Computed values

Ta$_{5}$GaP$_{2}$ in I4/mcm, tetragonal / r2SCAN meta-GGA / states at Fermi level with spin-orbit coupling 0.43 per eV per atom
NbNi$_{4}$Ga in C2/m, monoclinic, -2% biaxial strain in the (010) plane / HSE06 hybrid DFT (remark: doubtful: it relaxed to a cell whose proportions differ from the given one's by over 8%) / volume 12.1 Å³/atom